Calculated properties

Ge2Ga2Se5 [P-3m1] / rev-vdW-DF2 / unit-cell volume (9 atoms) 200.0 Å³
α-SrCN2 / DFT (r2SCAN) / unit-cell volume 266.7 Å³ / number of atoms in the cell 16 / volume per atom 16.67 Å³
Al4N2PAs [Pmm2] / rev-vdW-DF2 / unit-cell volume 157.2 Å³ / number of formula units Z 1 / volume per atom 19.65 Å³
BaSrTi2O6 [Pm] / MACE-MPA-0 (machine-learned potential) / unit-cell volume (10 atoms) 128.9 Å³ / volume per atom 12.89 Å³
Tb2Ni2O7 [Fd-3m] / DFT (r2SCAN) / unit-cell volume 953.9 Å³ / number of atoms in the cell 88
Cr3Ir7 [C2/m] / DFT (r2SCAN) / unit-cell volume (Z = 2) 276.0 Å³
LiAsF6 [R-3] / DFT (PBEsol) (remark: doubtful) / unit-cell volume (hexagonal axes, 24 atoms) 294.1 Å³
Fe2AlSi [P4/mmm] / DFT (r2SCAN) / unit-cell volume (Z = 1) 43.04 Å³
monoclinic InGaO3 [C2/m] / DFT (r2SCAN) / unit-cell volume 246.8 Å³ / number of formula units Z 4 / volume per atom 12.34 Å³
rock-salt ThC [Fm-3m] / revPBE / unit-cell volume 154.8 Å³ / number of formula units Z 4 / volume per atom 19.35 Å³
HfPt2S3Se3 [P3m1] / vdW-DF-C09 / unit-cell volume (9 atoms) 184.1 Å³
WMo3S8 [Pmm2] / GFN1-xTB (tight binding) (remark: doubtful: it relaxed to a cell whose proportions differ from the given one's by over 8%) / unit-cell volume (12 atoms) 210.9 Å³
TiTaVSi6 [P2] / DFT (r2SCAN) / unit-cell volume 123.0 Å³ / number of atoms in the cell 9
NbWMo [Cmcm] / DFT (PBE) / unit-cell volume (Z = 4) 198.6 Å³
Sc5AuAg4 [P4/mmm] / hybrid DFT (HSE06) / unit-cell volume (10 atoms) 200.9 Å³ / volume per atom 20.09 Å³
MnIr3 [Cmcm] / DFT (r2SCAN) / unit-cell volume 222.1 Å³ / number of formula units Z 4
LiYS2 [I41/amd] / SevenNet-l3i5 (machine-learned potential) / unit-cell volume (16 atoms) 332.6 Å³ / volume per atom 20.78 Å³
Rb3K5Pd4S4Se4 [P1] / DFT (r2SCAN) / unit-cell volume 532.5 Å³ / number of atoms in the cell 20
La3YSc4S12 [Pm] / MACE-MPA-0 (machine-learned potential) / unit-cell volume (20 atoms) 449.5 Å³ / volume per atom 22.47 Å³
Sc4As3Se [Pm-3m] / MS1 / unit-cell volume (Z = 1) 165.7 Å³
Zn2PN3 [Cmc21] / DFT (PBEsol) / unit-cell volume 249.8 Å³ / number of atoms in the cell 24
Nb2Si3Sb [P4mm] / DFT (PBEsol) / unit-cell volume 99.54 Å³ / number of atoms in the cell 6 / volume per atom 16.59 Å³
Rb3Pu3VS8 [R-3m] / r2SCAN+rVV10 / unit-cell volume (hexagonal axes, Z = 3) 1265 Å³ / volume per atom 28.11 Å³
spinel CoNi2O4 [Fd-3m] / SevenNet-l3i5 (machine-learned potential) / unit-cell volume 599.0 Å³ / number of atoms in the cell 56 / volume per atom 10.70 Å³